When orthorhombic Zn$_{2}$InPN$_{4}$ (Pmn2$_{1}$) is calculated with DFT-r2SCAN, the band gap at 300 K in r2SCAN is 1.52 eV.